Calculated properties

Formula	Symmetry	System	Theory	Remark	Result
monoclinic SrBiO2(NO3)	#8	conduction-band electrons	r2SCAN with spin–orbit coupling	-	highest power factor normalised by the relaxation time at 300 K 6.6 ×10¹⁰ W/(m K² s); highest power factor normalised by the relaxation time at 600 K 9.4 ×10¹⁰ W/(m K² s); highest power factor normalised by the relaxation time at 900 K 8.8 ×10¹⁰ W/(m K² s)
tetragonal HoSe2	#129	hole-type charge carriers	r2SCAN with spin–orbit coupling	The undoped crystal's own electrons and holes change the coefficient by 10 μV/K or more up to 10²⁰ per cm³ at 300 K, up to 10²¹ at 600 K and up to 10²¹ at 900 K, and the second set's often at heavier doping and lower temperature too. Those values hang on the overlap, and on giving electrons and holes the same relaxation time. r2SCAN can close a real gap	highest power factor normalised by the relaxation time at 300 K 0.076 ×10¹⁰ W/(m K² s); highest power factor normalised by the relaxation time at 600 K 0.041 ×10¹⁰ W/(m K² s); highest power factor normalised by the relaxation time at 900 K 0.11 ×10¹⁰ W/(m K² s)
monoclinic HfPN3	#15	conduction-band electrons	r2SCAN with spin–orbit coupling	-	highest power factor normalised by the relaxation time at 300 K 16 ×10¹⁰ W/(m K² s); highest power factor normalised by the relaxation time at 600 K 29 ×10¹⁰ W/(m K² s); highest power factor normalised by the relaxation time at 900 K 37 ×10¹⁰ W/(m K² s)
chondrodite Mg5Si2O8F2	-	conduction-band electrons	r2SCAN with spin–orbit coupling	-	highest power factor normalised by the relaxation time at 300 K 2.8 ×10¹⁰ W/(m K² s); highest power factor normalised by the relaxation time at 600 K 7.7 ×10¹⁰ W/(m K² s); highest power factor normalised by the relaxation time at 900 K 14 ×10¹⁰ W/(m K² s)
monoclinic MgSb4Se7	#12	conduction-band electrons	HSE06 with spin–orbit coupling	-	highest power factor normalised by the relaxation time at 300 K 2.7 ×10¹⁰ W/(m K² s); highest power factor normalised by the relaxation time at 600 K 11 ×10¹⁰ W/(m K² s); highest power factor normalised by the relaxation time at 900 K 25 ×10¹⁰ W/(m K² s)
trigonal Na2PdC2	#164	conduction-band electrons	r2SCAN with spin–orbit coupling	The undoped crystal's own electrons and holes change the coefficient by 10 μV/K or more up to 10¹⁸ per cm³ at 900 K, and the second set's often at heavier doping and lower temperature too. Those values hang on the gap, and on giving electrons and holes the same relaxation time. r2SCAN usually makes a gap too narrow. HSE06 gives these bands a gap of 1.49 eV	highest power factor normalised by the relaxation time at 300 K 8.0 ×10¹⁰ W/(m K² s); highest power factor normalised by the relaxation time at 600 K 22 ×10¹⁰ W/(m K² s); highest power factor normalised by the relaxation time at 900 K 39 ×10¹⁰ W/(m K² s)
monoclinic Sr2SnBiP	#11	conduction-band electrons	r2SCAN with spin–orbit coupling	The undoped crystal's own electrons and holes change the coefficient by 10 μV/K or more up to 10¹⁸ per cm³ at 600 K and up to 10¹⁹ at 900 K, and the second set's often at heavier doping and lower temperature too. Those values hang on the gap, and on giving electrons and holes the same relaxation time. r2SCAN usually makes a gap too narrow. HSE06 gives these bands a gap of 0.40 eV	maximum S²σ/τ at 300 K for abs(S) ≥ 100 μV/K 2.8 ×10¹⁰ W/(m K² s)
BaMoO4	P21/m	holes	r2SCAN with spin–orbit coupling	-	highest power factor normalised by the relaxation time at 300 K 19 ×10¹⁰ W/(m K² s); highest power factor normalised by the relaxation time at 600 K 31 ×10¹⁰ W/(m K² s); highest power factor normalised by the relaxation time at 900 K 35 ×10¹⁰ W/(m K² s)
2H-LiNbS2	-	hole-type charge carriers	r2SCAN with spin–orbit coupling	The undoped crystal's own electrons and holes change the coefficient by 10 μV/K or more up to 10¹⁸ per cm³ at 900 K, and the second set's often at heavier doping and lower temperature too. Those values hang on the gap, and on giving electrons and holes the same relaxation time. r2SCAN usually makes a gap too narrow. HSE06 gives these bands a gap of 1.14 eV	highest power factor normalised by the relaxation time at 300 K 4.0 ×10¹⁰ W/(m K² s); highest power factor normalised by the relaxation time at 600 K 14 ×10¹⁰ W/(m K² s); highest power factor normalised by the relaxation time at 900 K 29 ×10¹⁰ W/(m K² s)
orthorhombic Na2AgSb	#63	hole-type charge carriers	r2SCAN with spin–orbit coupling	The undoped crystal's own electrons and holes change the coefficient by 10 μV/K or more up to 10¹⁸ per cm³ at 900 K, and the second set's often at heavier doping and lower temperature too. Those values hang on the gap, and on giving electrons and holes the same relaxation time. r2SCAN usually makes a gap too narrow. HSE06 gives these bands a gap of 0.99 eV	highest power factor normalised by the relaxation time at 300 K 12 ×10¹⁰ W/(m K² s); highest power factor normalised by the relaxation time at 600 K 44 ×10¹⁰ W/(m K² s); highest power factor normalised by the relaxation time at 900 K 72 ×10¹⁰ W/(m K² s)
tetragonal ZnGa2SiAs4	#121	hole-type charge carriers	HSE06 with spin–orbit coupling	-	maximum S²σ/τ at 300 K for abs(S) ≥ 100 μV/K 6.9 ×10¹⁰ W/(m K² s); maximum S²σ/τ at 600 K for abs(S) ≥ 100 μV/K 29 ×10¹⁰ W/(m K² s)
orthorhombic ZrSnTe4	#36	conduction-band electrons	HSE06 with spin–orbit coupling	-	highest power factor normalised by the relaxation time at 300 K 7.6 ×10¹⁰ W/(m K² s); highest power factor normalised by the relaxation time at 600 K 18 ×10¹⁰ W/(m K² s); highest power factor normalised by the relaxation time at 900 K 25 ×10¹⁰ W/(m K² s)